r2SCAN run on intermetallic ScFeZn₁₁ (space group C2/m) finished: Sc 3d electron count per atom (filled states) = 2.3, DOS-weighted average of E − E_F over occupied Sc 3d states = -1.63 eV, Fe 3d electron count per atom (filled states) = 7.0, DOS-weighted average of E − E_F over occupied Fe 3d states = -2.64 eV, Zn 3d electron count per atom (filled states) = 10, DOS-weighted average of E − E_F over occupied Zn 3d states = -7.80 eV
r2SCAN run on intermetallic Ti₅TaIr₂ (space group P4̄m2) finished: Ti 3d electron count per atom (filled states) = 2.9, DOS-weighted average of E − E_F over occupied Ti 3d states = -1.47 eV, Ta 5d electron count per atom (filled states) = 4.1, DOS-weighted average of E − E_F over occupied Ta 5d states = -2.05 eV, Ir 5d electron count per atom (filled states) = 7.9, DOS-weighted average of E − E_F over occupied Ir 5d states = -3.21 eV
r²SCAN+U run on mercury cadmium plutonium oxide (HgCd₂PuO₆) (space group P1) finished: Pu 5f electron count per atom (filled states) = 4.7, band center ε_5f − E_VBM of occupied Pu states = -2.11 eV, O 2p electron count per atom (filled states) = 4.8, band center ε_2p − E_VBM of occupied O states = -2.71 eV
r2SCAN run on intermetallic MgNiAl₉ (space group P6₃/mmc) finished: Ni 3d electron count per atom (filled states) = 8.9, DOS-weighted average of E − E_F over occupied Ni 3d states = -3.01 eV, Al 3p electron count per atom (filled states) = 2.2, DOS-weighted average of E − E_F over occupied Al 3p states = -3.94 eV
r2SCAN run on intermetallic Au₂Zn₂In (space group I4/mmm) finished: In 5p electron count per atom (filled states) = 2.3, DOS-weighted average of E − E_F over occupied In 5p states = -3.72 eV
r²SCAN+rVV10 run on CdZn3Se4 (space group Amm2) finished: Cd 4d electron count per atom (filled states) = 10, band center ε_4d − E_VBM of occupied Cd states = -7.99 eV, Zn 3d electron count per atom (filled states) = 10, band center ε_3d − E_VBM of occupied Zn states = -6.49 eV, Se 4p electron count per atom (filled states) = 5.2, band center ε_4p − E_VBM of occupied Se states = -2.48 eV
r2SCAN run on Na3AlO3 (space group P21/c) finished: Al 3p electron count per atom (filled states) = 0.8, band center ε_3p − E_VBM of occupied Al states = -2.47 eV, O 2p electron count per atom (filled states) = 5.3, band center ε_2p − E_VBM of occupied O states = -1.44 eV
r2SCAN run on Ac2Ag2In (space group Cmmm) finished: Ac 6d electron count per atom (filled states) = 2.2, DOS-weighted average of E − E_F over occupied Ac 6d states = -2.20 eV, Ac 5f electron count per atom (filled states) = 0.3, DOS-weighted average of E − E_F over occupied Ac 5f states = -2.19 eV, Ag 4d electron count per atom (filled states) = 9.7, DOS-weighted average of E − E_F over occupied Ag 4d states = -5.25 eV